| compound | space group | method | result |
|---|---|---|---|
| trigonal Ba3SrIr2O9 | P-3m1, trigonal | DFT-HSE06 | sizes of the largest moments within atomic spheres (Ir) 0.87 μB; sizes of the largest moments within atomic spheres (O) 0.24 μB |
| hexagonal SrHOI | P63mc, hexagonal | DFT-PBEsol | volume 22 Å³/atom |